Calculated properties

[r2SCAN+rVV10] Ba2CdS3 [Pnma, #62]: total magnetic moment = 0.00 μB per formula unit
[LDA] ScCoRh [Imma, #74]: total magnetic moment = 0.22 μB per formula unit
[RPBE] MnZnPd2 [Pmmm, #47] (remark: other calculations of this phase find no net moment): total magnetic moment = 4.42 μB per formula unit
[r2SCAN+rVV10] half-Heusler HfCoSb [F-43m, #216]: total magnetic moment = 0.00 μB per formula unit
[PBEsol+SOC] FeCoNi2 [P4/mmm]: total magnetic moment = 5.54 μB per formula unit
[HSE06] Co3Cu [Pmmn, #59] (remark: another spin order may be lower): total magnetic moment = 6.01 μB per formula unit
[r2SCAN] CoMnO(PO4) [C2/c, #15]: total magnetic moment = 0.00 μB per formula unit
[PBEsol] CuFe2Co2Ni7 [P-4m2, #115] (remark: another spin order may be lower): total magnetic moment = 12.37 μB per formula unit
[HSE12s] FePd2Zn [P4/mmm, #123]: total magnetic moment = 3.67 μB per formula unit
[HLE17] cubic perovskite strontium ferrate(IV): total magnetic moment = 4.00 μB per formula unit
[r2SCAN] KMnBiCl6 [P312] (remark: another spin order may be lower): total magnetic moment = 5.00 μB per formula unit
[r2SCAN] Zn5N3 [P-3m1, #164]: total magnetic moment = 0.00 μB per formula unit
[r2SCAN] Sc2Zr2Pt3Cu [Pn-3m, #224]: total magnetic moment = 0.00 μB per formula unit
[r2SCAN+U] NaZnVCl6 [P-31c]: total magnetic moment = 0.00 μB per formula unit
[r2SCAN] LiTlCd3Zn7Co2S13 [Cm]: total magnetic moment = 0.00 μB per formula unit
[HSE06] In2GaAlSb4 [I-4, #82]: total magnetic moment = 0.00 μB per formula unit
[r2SCAN] EuAgBi [P6_3mc, #186]: total magnetic moment = 7.00 μB per formula unit
[r2SCAN] Zr4ZnGa3 [Pmm2, #25]: total magnetic moment = 0.00 μB per formula unit
[r2SCAN] ScVMn4 [R3m, #160]: total magnetic moment = 3.91 μB per formula unit
[r2SCAN] TiNi3 [R-3m, #166]: total magnetic moment = 0.00 μB per formula unit
[r2SCAN+U] 6H-A Ba3NiSb2O9: total magnetic moment = 0.00 μB per formula unit
[r2SCAN] BaHfSnTe5 [C2/m]: total magnetic moment = 0.00 μB per formula unit
[r2SCAN+U] Fe4MoO8 [P6_3mc, #186]: total magnetic moment = 8.00 μB per formula unit
[r2SCAN] lanthanum monochloride [R-3m, #166]: total magnetic moment = 0.93 μB per formula unit
[r2SCAN] FeGa4 [Im-3m, #229]: total magnetic moment = 1.9 μB per formula unit
[r2SCAN] Pb2GeS4 [P2_1/c, #14]: total magnetic moment = 0.00 μB per formula unit
[HSEsol] zinc aluminum selenide [Pm, #6]: total magnetic moment = 0.00 μB per formula unit
[r2SCAN] barium metasilicate [R-3, #148]: total magnetic moment = 0.00 μB per formula unit
[r2SCAN+rVV10] Na2AgCuBr6 [P1, #1]: total magnetic moment = 0.00 μB per formula unit
[r2SCAN] Mn2VGe [I4/mmm, #139]: total magnetic moment = 4.7 μB per formula unit
[r2SCAN] W4MnSi2 [Cmmm]: total magnetic moment = 0.00 μB per formula unit
[r2SCAN+rVV10] CuMg2GaS4 [I-42m, #121]: total magnetic moment = 0.00 μB per formula unit